{"compound": "Li4Ba", "space_group": "I4/mmm", "method": "r2SCAN meta-GGA", "unit-cell volume (10 atoms) [Å³]": 318.9, "volume per atom [Å³]": 31.89}
{"compound": "In3GaAl2As2P4", "space_group": "Cm", "method": "PET-OMAD-S (machine-learned potential)", "unit-cell volume [Å³]": 565.9, "number of atoms in the cell": 24}
{"compound": "TiOsP", "space_group": "P-62m", "method": "r2SCAN meta-GGA", "unit-cell volume (Z = 3) [Å³]": 124.5}
{"compound": "La10Dy2Al3Sn", "space_group": "P4/mmm", "method": "r2SCAN meta-GGA", "unit-cell volume [Å³]": 489.9, "number of formula units Z": 1}
{"compound": "BaNi2SnSb", "space_group": "P4/nmm", "method": "r2SCAN meta-GGA", "unit-cell volume [Å³]": 218.7, "number of atoms in the cell": 10, "volume per atom [Å³]": 21.87}
{"compound": "Ca3SnS", "space_group": "Pm-3m", "method": "PET-OMAD-S (machine-learned potential)", "unit-cell volume (Z = 1) [Å³]": 144.3, "volume per atom [Å³]": 28.86}
{"compound": "FeTe", "space_group": "F-43m", "method": "SevenNet-0 (machine-learned potential)", "remark": "not the ground state", "unit-cell volume (Z = 4) [Å³]": 213.6, "volume per atom [Å³]": 26.70}
{"compound": "CaSnSCl2", "space_group": "Imm2", "method": "r²SCAN+rVV10", "unit-cell volume (Z = 2) [Å³]": 288.1}
{"compound": "Cd2PbZnSe4", "space_group": "I-42m", "method": "HSE06 hybrid DFT", "unit-cell volume (Z = 2) [Å³]": 475.8, "volume per atom [Å³]": 29.73}
{"compound": "Hf3In2P2", "space_group": "R-3m", "method": "r2SCAN meta-GGA", "unit-cell volume (hexagonal axes) [Å³]": 440.6, "number of formula units Z": 3}
{"compound": "KNiTiS3", "space_group": "P21/m", "method": "r2SCAN meta-GGA", "unit-cell volume [Å³]": 244.8, "number of formula units Z": 2, "volume per atom [Å³]": 20.40}
{"compound": "TeO3", "space_group": "P-421c", "method": "r²SCAN+D3(BJ)", "unit-cell volume (Z = 8) [Å³]": 382.2}
{"compound": "Mn6Co2N", "space_group": "I4/mmm", "method": "r2SCAN meta-GGA", "unit-cell volume (18 atoms) [Å³]": 220.1}
{"compound": "HfPt2Au", "space_group": "I4/mmm", "method": "vdW-DF2", "unit-cell volume [Å³]": 148.3, "number of atoms in the cell": 8, "volume per atom [Å³]": 18.54}
{"compound": "CrCo6Ga5", "space_group": "Cmmm", "method": "r2SCAN meta-GGA", "unit-cell volume (Z = 2) [Å³]": 279.6}
{"compound": "Zr2Pt3", "space_group": "Cmcm", "method": "r2SCAN meta-GGA", "unit-cell volume (20 atoms) [Å³]": 359.9}
{"compound": "Ba2SnBi2", "space_group": "Cmc21", "method": "r2SCAN meta-GGA", "unit-cell volume [Å³]": 811.3, "number of formula units Z": 4}
{"compound": "Ba3As2O2Se6", "space_group": "P-3m1", "method": "r2SCAN meta-GGA", "unit-cell volume [Å³]": 380.3, "number of atoms in the cell": 13}
{"compound": "Ga2AsBi", "space_group": "I-42d", "method": "WC", "unit-cell volume (16 atoms) [Å³]": 431.4, "volume per atom [Å³]": 26.96}
{"compound": "AgLi3H8N4", "space_group": "I-4", "method": "DFT (PBEsol)", "unit-cell volume (32 atoms) [Å³]": 263.8}
{"compound": "Ga2Se", "space_group": "Pc", "method": "r²SCAN+rVV10", "unit-cell volume [Å³]": 1671, "number of formula units Z": 24, "volume per atom [Å³]": 23.21}
{"compound": "spinel MgGa2O4", "method": "HSE06 hybrid DFT", "unit-cell volume [Å³]": 581.3, "number of atoms in the cell": 56}
{"compound": "BaAu6Sn4", "space_group": "P-6", "method": "r2SCAN meta-GGA", "unit-cell volume [Å³]": 264.6, "number of formula units Z": 1, "volume per atom [Å³]": 24.05}
{"compound": "Bi3O4Br", "space_group": "P4/mmm", "method": "r2SCAN meta-GGA", "unit-cell volume [Å³]": 145.8, "number of formula units Z": 1, "volume per atom [Å³]": 18.22}
{"compound": "SnPb3Se4", "space_group": "R3m", "method": "PET-OMAD-S (machine-learned potential)", "unit-cell volume (hexagonal axes) [Å³]": 674.4, "number of formula units Z": 3}
{"compound": "LaCuSi2", "space_group": "R-3m", "method": "PET-OMAD-S (machine-learned potential)", "unit-cell volume (hexagonal axes, 12 atoms) [Å³]": 220.3}
{"compound": "Hg2Zn5S4Se3", "space_group": "R3m", "method": "PET-OMAD-S (machine-learned potential)", "unit-cell volume (hexagonal axes, 42 atoms) [Å³]": 931.4}
{"compound": "hcp Pd", "space_group": "P63/mmc", "method": "RPBE", "unit-cell volume [Å³]": 31.65, "number of atoms in the cell": 2, "volume per atom [Å³]": 15.83}
{"compound": "NbCo3Si5", "space_group": "I-4m2", "method": "SCAN+rVV10", "unit-cell volume (Z = 2) [Å³]": 238.2}
{"compound": "AgZn3Ga12", "space_group": "C2/m", "method": "r2SCAN meta-GGA", "unit-cell volume (Z = 2) [Å³]": 561.6, "volume per atom [Å³]": 17.55}
{"compound": "K2Th3As3S2", "space_group": "I4/mmm", "method": "r²SCAN+rVV10", "unit-cell volume (20 atoms) [Å³]": 566.4, "volume per atom [Å³]": 28.32}
{"compound": "SrGa2B2O7", "space_group": "R32", "method": "HSE06 hybrid DFT", "unit-cell volume (hexagonal axes) [Å³]": 528.7, "number of formula units Z": 3}